Simulation summary

crystal, symmetry, system, functional, remark, magnetization M [μ_B/atom], experiment
TlRhCrO6, P312, -, PBEsol+U, doubtful, 0.00, -
Mn3B7O13Br, F-43c, spins up-up-down, DFT (LDA), -, 0.21, -
YC3N5, #1, -, r²SCAN+rVV10, -, 0.00, -
Fe2Si, P-3m1, -, hybrid DFT (HSE06), -, 1.47, -
BaMnSn, #129, -, DFT (LDA), -, 0.00, -
Ni2Rh3Pt4, #12, -, DFT (r2SCAN), -, 0.61, -
Ca2Fe2OS2F2, #139, -, r²SCAN+SOC, -, 0.89, -
VWSi2, #107, -, DFT (r2SCAN), -, 0.00, -
La2MnNi3P4, #115, -, DFT (r2SCAN), -, 0.00, -
beta-BiFeO3, -, at 4 GPa, hybrid DFT (HSE06), not the ground state, 1.00, "BiFeO3 (perovskite): saturation moment per atom = 0.01 μB (in a saturating field, 5 K, weak ferromagnetism of canted antiferromagnet, epitaxial film, SQUID magnetometry)"
SrBi2O6, #162, -, DFT (r2SCAN), -, 0.00, -
CrVSe4, #10, -, r²SCAN+rVV10, -, 0.56, -
CaFeIn, #139, -, DFT (r2SCAN), the magnetic order is undecided, 0.88, -
Pd2Ir2S5, Pbcn, -, r²SCAN+rVV10, -, 0.00, -
UPt5, F-43m, -, DFT (r2SCAN), -, 0.00, -
LiSn2N3, #36, -, hybrid DFT (HSE06), -, 0.00, -
LaNiAg, #63, -, DFT (PBEsol), -, 0.00, -
FePtNi3, #63, -, DFT (r2SCAN), -, 1.12, -
BiFe2I8, #8, -, r²SCAN+U+rVV10, -, 0.00, -
Fe4CoGa5, P4/mmm, "+2% biaxial strain in the (001) plane, other dimensions held", DFT (PBEsol), -, 0.26, -
Pb15Zr16TiO48, P1, -, DFT (r2SCAN), the magnetic order is undecided, 0.03, -
Mg2Fe3GeSi2N8, #1, -, DFT (r2SCAN), -, 0.25, -
Ti5VFe4, #123, -, DFT (r2SCAN), -, 0.00, -
AgMnCl5, Cc, -, r²SCAN+U+rVV10, -, 0.00, -